{"compound": "ferric oxide", "space_group": "Ia-3, #206", "method": "r2SCAN+U shifted to the HSE06 gap", "onset of direct absorption at 10 per μm [eV]": 3.41, "direct absorption at 589 nm [per μm]": 0.00, "efficiency of an ideal solar cell 0.5 μm thick by direct absorption [%]": 3.1}
{"compound": "Sr2GaNbO6", "space_group": "Fm-3m, #225", "method": "r2SCAN shifted to the HSE06 gap", "onset of direct absorption at 10 per μm [eV]": 5.52, "direct absorption at 589 nm [per μm]": 0.00, "efficiency of an ideal solar cell 0.5 μm thick by direct absorption [%]": 0.0}
{"compound": "Cs2NaCrCl6", "space_group": "Fm-3m, #225", "method": "r2SCAN+U+rVV10 shifted to the HSE06 gap", "onset of direct absorption at 10 per μm [eV]": 4.41, "direct absorption at 589 nm [per μm]": 0.00, "efficiency of an ideal solar cell 0.5 μm thick by direct absorption [%]": 0.0}
{"compound": "RaPdCl5", "space_group": "Immm, #71", "method": "r2SCAN+rVV10 shifted to the HSE06 gap", "onset of direct absorption at 10 per μm [eV]": 1.59, "efficiency of an ideal solar cell 0.5 μm thick by direct absorption [%]": 26.6}